crystal & symmetry & theory & result \\
\hline
BaSr2MgAg2 & I4mm & HSE06 & N(E) within ~0.4 eV of E$_F$ 0.730 states/eV per atom; ΔE$_{mix}$ vs. P4/mmm Ba$_3$MgAg$_2$ and P4/mmm Sr$_3$MgAg$_2$ 3.694 meV atom⁻¹ \\
CePu$_2$Rb$_3$Te$_6$ & #12 & r2SCAN+rVV10 & energy above the hull (EAH) 0.0 meV atom⁻¹; E$_{coh}$ per atom 3.97 eV per atom; mass density 5.86 g/cm^3 \\